DFT results

r²SCAN run on LiTi4Si4 [C2/m] finished: volume of the unit cell = 264.8 Å³, number of atoms in the cell = 18, volume per atom = 14.71 Å³
LDA run on VSn2S3Se3 [Cm, No. 8] (remark: doubtful) finished: volume of the unit cell = 394.6 Å³, number of atoms in the cell = 18